Formula	Space group	System	Functional	Result
SbTe5	P2/m	-	r2SCAN+rVV10	average volume of antimony atoms by Bader partitioning 26.0 Å^3; average volume of tellurium atoms by Bader partitioning 32.8 Å^3
Ru2CuAl3	Cmmm	at 7.5 GPa	r2SCAN+SOC	mean atomic volume 12.6 Å^3/atom